orthorhombic NbNiTe5 in Cmcm, orthorhombic was studied in r²SCAN+SOC (remark: The undoped crystal's own electrons and holes change the coefficient by 10 μV/K or more up to 10²¹ per cm³ at 300 K, up to 10²¹ at 600 K and up to 10²¹ at 900 K, and the second set's often at heavier doping and lower temperature too. Those values, of which some even have their sign reversed, hang on the overlap, and on giving electrons and holes the same relaxation time. r2SCAN can close a real gap. HSE06 gives these bands no gap), where its relaxation-time-normalized electrical conductivity of the undoped crystal parallel to the c axis at 300 K equals 120 ×10¹⁸ per Ω m s, its relaxation-time-normalized electrical conductivity of the undoped crystal parallel to the c axis at 600 K equals 110 ×10¹⁸ per Ω m s and its relaxation-time-normalized electrical conductivity of the undoped crystal parallel to the c axis at 900 K equals 120 ×10¹⁸ per Ω m s.
Within r²SCAN+SOC, free carriers (electrons) in tetragonal HgBeSe2 in I-42d, tetragonal is found to have a max. power factor/τ (T = 300 K) of 1.5 ×10¹⁰ W/(m K² s), a max. power factor/τ (T = 600 K) of 4.1 ×10¹⁰ W/(m K² s) and a max. power factor/τ (T = 900 K) of 13 ×10¹⁰ W/(m K² s).
Pb3Sr on an a-HfO2 substrate was studied in DFT-r2SCAN (remark: a learned potential made the glass; this method failed a lab check: effective work function on HfO₂), where its effective workfunction Φ_eff equals 3.44 eV.
orthorhombic SrZn5 in Pnma, orthorhombic was studied in DFT-r2SCAN, where its Fermi-level density of states equals 0.39 per eV per atom.
Within DFT-r2SCAN, orthorhombic NbVW6 in Cmmm, orthorhombic is found to have a ħω_p (intraband, unscreened) of 6.58 eV, a minimum Drude plasma frequency over polarization directions of 6.44 eV, a lowest plasmon energy ħω_pl of 15.52 eV, a −ε′/ε″ (633 nm) of 0.10, a solar absorptance of an opaque sample of 36 % and a visible light transmittance of a 10 nm film of 19 %.
Within r²SCAN+U shifted to the HSE06 gap, monoclinic Na4Ni3MnO8 in C2/m, monoclinic is found to have a RI (λ = 589 nm, ⊥ ab plane) of 2.26, a refractive index along the a axis at 589 nm of 2.74 and a refractive index at 589 nm for light polarized along b of 2.93.
orthorhombic Y2SnAs in Cmcm, orthorhombic was studied in r²SCAN+rVV10, where its Y 4d orbital occupancy per atom equals 2.0, its Sn 5s orbital occupancy per atom equals 1.3, its occupied Sn 5s band centre relative to EF equals -7.66 eV, its Sn 5p orbital occupancy per atom equals 2.9, its occupied Sn 5p band centre relative to EF equals -2.45 eV and its As 4s orbital occupancy per atom equals 1.5.
Within DFT-r2SCAN, tetragonal MnSn2 in I4/mcm, tetragonal is found to have a worst-axis resistivity scaling figure of merit ρ0 × λ of 39.9 ×10⁻¹⁶ Ω m².
Within r²SCAN+SOC, orthorhombic RhVO4 in Pnc2, orthorhombic is found to have a magnitude of the valence-band spin splitting of 9 meV, a valence-band spin-splitting strength αv of 0.15 eV Å and a spin splitting ΔCB of 21 meV.
Within the study of doping limits (r²SCAN+rVV10, against HSE06's band edges), hexagonal Sr2Ga2Ge2O in P6_3/mmc, hexagonal is found to have a VBM-referenced Fermi energy at the hole-doping limit of 0.02 eV and an n-type doping limit below the CBM of -0.17 eV.
hexagonal V4C2SnGe in P-6m2, hexagonal (m/n superlattice, m = 1, n = 1) was studied in optB88-vdW, where its calculated energy gap equals 0.00 eV.
CaAg2F8 in P4/mcc was studied in DFT-r2SCAN, where its mean Ag on-site force constant equals 492 N/m, its mean Ca on-site force constant equals 126 N/m and its mean F on-site force constant equals 130 N/m.